Computed values

DFT (r2SCAN) predicts that Zr2Ru3NiGe3 [Amm2] has a volume of the unit cell (Z = 2) of 280.5 Å³.
DFT (PBEsol) predicts that CdMg3 [P6_3/mmc] has a volume of the unit cell of 169.1 Å³ and a number of formula units Z of 2.
DFT (r2SCAN) gives Zn2PbS3 [P3m1] a volume of the unit cell (6 atoms) of 142.3 Å³ and a volume per atom of 23.72 Å³.
MACE-MPA-0 (machine-learned potential) predicts that Ti2Ca2SO5 [Fmm2] has a volume of the unit cell of 576.8 Å³ and a number of formula units Z of 4.
DFT (r2SCAN) predicts that Al2InAg3Se6 [I2_12_12_1] has a volume of the unit cell (48 atoms) of 1234 Å³.
r²SCAN+D3(BJ) predicts that GaBNP [R3m] has a volume of the unit cell (hexagonal axes) of 140.2 Å³ and a number of formula units Z of 3.
SevenNet-0 (machine-learned potential) gives B6AsSb5 [P3m1] a volume of the unit cell (Z = 1) of 211.5 Å³.
DFT (PBEsol) predicts that In2SrH2 [P-3m1] has a volume of the unit cell (5 atoms) of 93.76 Å³.
r²SCAN+rVV10 predicts that CsYHgSe3 [Cmcm] has a volume of the unit cell of 742.6 Å³, a number of formula units Z of 4 and a volume per atom of 30.94 Å³.
r²SCAN+D4 gives BaSr2O3 [Immm] a volume of the unit cell (12 atoms) of 221.0 Å³.
PET-OMat-S (machine-learned potential) gives β-TaNO [P21/c] a volume of the unit cell (Z = 4) of 130.5 Å³.
MS0 predicts that Pb2Au2La [I4/mmm] has a volume of the unit cell (Z = 2) of 261.6 Å³.
DFT-LDA gives Ag3Pd5 [Cmmm] a volume of the unit cell of 236.8 Å³ and a number of atoms in the cell of 16.
DFT (r2SCAN) predicts that MoY6O12 [R-3] has a volume of the unit cell (hexagonal axes) of 767.8 Å³ and a number of formula units Z of 3.
DFT (PBEsol) gives Fe3Cr [P-6m2] a volume of the unit cell (Z = 1) of 40.69 Å³.
hybrid DFT (HSE06) gives Pb5S2I6 [C2/m] a volume of the unit cell (Z = 2) of 982.8 Å³.
r²SCAN+D3(BJ) predicts that ReTa3S6Se2 [Imm2] has a volume of the unit cell (Z = 2) of 469.2 Å³.
DFT (r2SCAN) predicts that NbTl3O4 [P6_3] has a volume of the unit cell (16 atoms) of 391.4 Å³ and a volume per atom of 24.46 Å³.
DFT (r2SCAN) predicts that Sn3Pt5Sr4 [Amm2] has a volume of the unit cell (Z = 2) of 535.7 Å³.
hybrid DFT (HSE06) gives sillenite Bi12SiO20 a volume of the unit cell of 1051 Å³ and a number of atoms in the cell of 66.
DFT (r2SCAN) predicts that Eu2CO3F2 [Fmm2] has a volume of the unit cell (32 atoms) of 440.6 Å³.
rVV10 predicts that Ge2SbTeSe2 [Pm] has a volume of the unit cell of 346.2 Å³ and a number of atoms in the cell of 12.
DFT (PBE) gives Zr2TiHfS8 [C222] a volume of the unit cell (24 atoms) of 558.8 Å³.
DFT (r2SCAN) gives NiPdSr2As4 [Pm] a volume of the unit cell of 168.7 Å³ and a number of atoms in the cell of 8.
DFT (PBEsol) predicts that HfPtSi4 [Amm2] has a volume of the unit cell of 181.1 Å³ and a number of formula units Z of 2.
DFT (PBEsol) predicts that B2 AgSc [Pm-3m] has a volume of the unit cell of 38.66 Å³, a number of formula units Z of 1 and a volume per atom of 19.33 Å³.
PBE+D3(BJ) gives Mo2SSe3 [P-6m2] a volume of the unit cell of 229.1 Å³, a number of atoms in the cell of 12 and a volume per atom of 19.09 Å³.
DFT-LDA gives K2Li2AsBr [R3m] a volume of the unit cell (hexagonal axes) of 545.2 Å³ and a number of atoms in the cell of 18.
revTPSS predicts that Y3HfInAlSi4 [Pm] has a volume of the unit cell of 195.8 Å³, a number of formula units Z of 1 and a volume per atom of 19.58 Å³.
r²SCAN+rVV10 predicts that MoVKO6 [P1] has a volume of the unit cell of 258.7 Å³ and a number of atoms in the cell of 18.
optB88-vdW predicts that β-InSe has a volume of the unit cell (8 atoms) of 248.1 Å³ and a volume per atom of 31.01 Å³.
DFT (r2SCAN) predicts that ScCr2W3 [Cm] has a volume of the unit cell of 180.1 Å³ and a number of formula units Z of 2.